Calculated properties

[HSE06] cubic N12P6Pb4S (space group I-43m): calculated min. direct gap = 3.29 eV, bandgap calculated with spin–orbit coupling (SOC) = 2.94 eV, calculated lowest direct energy gap with spin–orbit effects = 3.10 eV